Simulation summary

cubic AuBiCa | HSE06 hybrid DFT | unit-cell volume (Z = 4) 330.0 Å³ | volume per atom 27.50 Å³
Lu3SnC in Pm-3m | MS0 | unit-cell volume 103.7 Å³ | number of formula units Z 1
β-B<sub>2</sub>O<sub>3</sub> | r²SCAN+rVV10 | unit-cell volume 147.6 Å³ | number of atoms in the cell 20
MgO<sub>4</sub>Sn<sub>3</sub> in I4mm | rVV10 | unit-cell volume (16 atoms) 291.4 Å³
Rb2CdI3Cl in Immm | PBE+D3(BJ) | unit-cell volume 566.3 Å³ | number of atoms in the cell 14
AgCuIn<sub>3</sub>Ni<sub>3</sub> in Pmm2 | SevenNet-0 (machine-learned potential) (remark: doubtful: it relaxed to a cell whose proportions differ from the given one's by over 8%) | unit-cell volume 130.5 Å³ | number of formula units Z 1 | volume per atom 16.31 Å³
α-O<sub>5</sub>SV | r²SCAN+U | unit-cell volume (Z = 2) 159.2 Å³
Hg<sub>2</sub>PbS<sub>4</sub>Zn in R3m | PET-OMat-S (machine-learned potential) | unit-cell volume (hexagonal axes, 24 atoms) 649.3 Å³
Be<sub>2</sub>O<sub>5</sub>Y<sub>2</sub> in C2/c | r2SCAN meta-GGA | unit-cell volume (Z = 4) 367.6 Å³ | volume per atom 10.21 Å³
Al<sub>3</sub>GaMn<sub>4</sub>Nb<sub>4</sub>Ni<sub>4</sub> in P-43m | HISS | unit-cell volume 209.4 Å³ | number of formula units Z 1
H<sub>8</sub>Sr<sub>2</sub>Th in Immm | r2SCAN meta-GGA | unit-cell volume (Z = 2) 263.8 Å³
NaZnSnSb in P61 | r2SCAN meta-GGA | unit-cell volume 649.4 Å³ | number of atoms in the cell 24
KNO3 in R3m | HSE06 hybrid DFT | unit-cell volume (hexagonal axes, Z = 3) 242.2 Å³ | volume per atom 16.15 Å³
zinc-blende CdS in F-43m | AM05 | unit-cell volume (8 atoms) 201.3 Å³ | volume per atom 25.16 Å³
InCu in P4/mmm | r2SCAN meta-GGA | unit-cell volume 34.09 Å³ | number of formula units Z 1 | volume per atom 17.04 Å³
GeHfO<sub>4</sub> in Cmmm | SevenNet-l3i5 (machine-learned potential) | unit-cell volume (Z = 2) 134.7 Å³
InGa7Bi8 in F-43m | r²SCAN+rVV10 | unit-cell volume 2069 Å³ | number of formula units Z 4
Sb4Br3 in P-3 | r²SCAN+D4 | unit-cell volume 508.8 Å³ | number of atoms in the cell 14
IrPtSn4 in P4/mmm | PET-OMat-S (machine-learned potential) | unit-cell volume (6 atoms) 136.3 Å³
CPb<sub>2</sub> in Imma | DFT-LDA | unit-cell volume 272.4 Å³ | number of formula units Z 4
AuC<sub>2</sub>Cs in P4/mmm | HSE06 hybrid DFT | unit-cell volume 122.1 Å³ | number of atoms in the cell 4 | volume per atom 30.51 Å³
Ag2S3 in Fdd2 | r2SCAN meta-GGA | unit-cell volume (40 atoms) 944.4 Å³
Mo<sub>2</sub>O<sub>12</sub>P<sub>3</sub> in P1 | r²SCAN+U | unit-cell volume (34 atoms) 473.3 Å³ | volume per atom 13.92 Å³
Ga<sub>5</sub>MgN<sub>6</sub> in P31m | r2SCAN meta-GGA | unit-cell volume (Z = 1) 139.6 Å³
AlCs<sub>23</sub>Se<sub>36</sub>Th<sub>12</sub> in Cm | HSEsol | unit-cell volume (Z = 2) 5301 Å³
O<sub>8</sub>Ru<sub>3</sub>Ti in Immm | PET-OMat-S (machine-learned potential) | unit-cell volume 258.1 Å³ | number of formula units Z 2
CsF<sub>6</sub>LiZr in P312 | MS-PBEl | unit-cell volume 179.5 Å³ | number of formula units Z 1 | volume per atom 19.95 Å³
Hf<sub>3</sub>Pt in Pm-3n | DFT (PBEsol) | unit-cell volume (8 atoms) 151.3 Å³
PdS<sub>2</sub>Te<sub>2</sub>Ti in P2/m | r2SCAN meta-GGA | unit-cell volume (Z = 1) 137.8 Å³ | volume per atom 22.97 Å³
face-centered cubic Cu | SCAN | unit-cell volume 45.36 Å³ | number of atoms in the cell 4 | volume per atom 11.34 Å³
Li2V2Os2SnPb in P-4m2 | PET-MAD-S 1.6+D3(BJ) (machine-learned potential) | unit-cell volume 119.8 Å³ | number of formula units Z 1 | volume per atom 14.97 Å³
CSi in Cm | PET-MAD-S 1.6 (machine-learned potential) | unit-cell volume (20 atoms) 211.7 Å³ | volume per atom 10.58 Å³